First-principles data

| Formula | Symmetry | Case | lab value | Functional | Result |
|---|---|---|---|---|---|
| GaAlAs2 | P-4m2 | on the lattice of GaAlP2 | - | PBE+D3(BJ) | computed band gap 1.3 eV |
| NaMnF4 | C2/c | - | - | HSE06 hybrid DFT | computed band gap 4.6 eV |
| lithium metastannate | C2/c, no. 15 | - | - | r²SCAN+U | magnetic moment 0.0 μB/atom |
| titanium monosilicide | - | (100)-oriented slab, ca. 7 Å thick, outermost titanium exchanged for tantalum | - | DFT-LDA | density of states within about 0.2 eV of the Fermi level 0.702 states/eV per atom |
| TlCr4VS8 | Cm, no. 8 | - | - | r2SCAN meta-GGA | largest atomic moment 2.73 μB; magnetisation 0.09 T; lead of parallel spins over the best other order -20 meV per magnetic atom |
| RbIF6 | P63mc, no. 186 | - | - | GGA-PBE | density 1.81 g/cm³; energy above competing phases -73 meV/atom; cohesive energy 3.06 eV/atom |
| rock-salt InN | Fm-3m | - | InN (P63mc): band gap = 0.67 eV (direct) | GGA-PBE | computed band gap 0.0 eV |
| potassium aluminium molybdate | P-4, no. 81 | - | - | r2SCAN meta-GGA | volume 21 Å³/atom |